We ran r²SCAN+U on YCuO₂ [P2/c] and found that its unit cell volume (Z = 2) is 115.8 Å³.
We ran DFT-LDA on ReNiSn [F-43m] (remark: doubtful) and found that its volume of the unit cell is 195.3 Å³, its number of formula units Z is 4 and its volume per atom is 16.27 Å³.
When MgIrCuAl [F-43m] is calculated with MS2, the conventional cell volume is 222.0 Å³ and the number of formula units Z is 4.
When Au₃In₃Sb₂ [Pmm2] is calculated with MACE-MPA-0 (machine-learned potential), the volume of the conventional unit cell (8 atoms) is 210.0 Å³.
When Sb₂Te₃ [R-3m] is calculated with PET-MAD-S 1.6+D3(BJ) (machine-learned potential), the volume of the unit cell (hexagonal axes) is 493.3 Å³, the number of formula units Z is 3 and the volume per atom is 32.88 Å³.
We ran SevenNet-l3i5 (machine-learned potential) on LuNi₅ [P6/mmm] and found that its unit cell volume (Z = 1) is 79.25 Å³ and its volume per atom is 13.21 Å³.
We ran PET-OMat-S (machine-learned potential) on TiMo₈ [C2/m] and found that its unit-cell volume (Z = 2) is 283.6 Å³ and its volume per atom is 15.75 Å³.
We ran r2SCAN meta-GGA on Zr₃GaC [Cmcm] and found that its unit cell volume (Z = 4) is 356.4 Å³ and its volume per atom is 17.82 Å³.
We ran r2SCAN meta-GGA on BaSr₂ZnSi₂O₈ [P-3m1] and found that its cell volume V (14 atoms) is 184.6 Å³ and its volume per atom is 13.19 Å³.
When MnPt₄Cu₃ [I4/mmm] is calculated with r2SCAN meta-GGA, the unit cell volume is 220.2 Å³ and the number of atoms in the cell is 16.
We ran r2SCAN meta-GGA on CuSi₃ [Cmmm] and found that its unit cell volume (152 atoms) is 2678 Å³.
When SrCaPbSnO₆ [Pc] is calculated with r²SCANh, the volume of the conventional unit cell (20 atoms) is 267.5 Å³.
When NaLiBa2Nb4O12 [I4/mmm] is calculated with r2SCAN meta-GGA, the cell volume V (40 atoms) is 520.1 Å³ and the volume per atom is 13.00 Å³.
We ran PET-OMAD-S+D3(BJ) (machine-learned potential) on Sn3S3Se2Te [R3] (remark: doubtful: it relaxed to a cell whose proportions differ from the given one's by over 8%) and found that its unit cell volume (hexagonal axes) is 620.4 Å³ and its number of atoms in the cell is 27.
We ran SevenNet-0 (machine-learned potential) on A15 V₃Pd and found that its unit cell volume (Z = 2) is 111.8 Å³.
When Ru6PtPd [Fm-3m] is calculated with r2SCAN meta-GGA, the cell volume is 446.2 Å³, the number of formula units Z is 4 and the volume per atom is 13.94 Å³.
We ran r2SCAN meta-GGA on SiO [C222₁] and found that its unit cell volume (96 atoms) is 1466 Å³.
When CaLa₂HfO₆ [P-6m2] is calculated with DFT-LDA, the cell volume (Z = 1) is 153.9 Å³.
When VNi₂Si₃ [I-42d] is calculated with r2SCAN meta-GGA, the conventional cell volume is 318.7 Å³ and the number of formula units Z is 4.
When AgMo6S8 [R-3] is calculated with r2SCAN meta-GGA, the cell volume (hexagonal axes) is 823.0 Å³, the number of atoms in the cell is 45 and the volume per atom is 18.29 Å³.
When B₅N₂P₂As [R3m] is calculated with r2SCAN meta-GGA, the cell volume (hexagonal axes, Z = 3) is 293.0 Å³.
When MoPt₂Te₆ [C2/m] is calculated with rev-vdW-DF2, the unit cell volume (18 atoms) is 463.6 Å³.
When TlBiSe₂ [R-3m] is calculated with DFT (PBEsol), the cell volume (hexagonal axes) is 345.1 Å³, the number of formula units Z is 3 and the volume per atom is 28.76 Å³.
We ran PBE+U on Ba₂LaCo₃O₇ [P1] and found that its unit cell volume is 185.8 Å³ and its number of atoms in the cell is 13.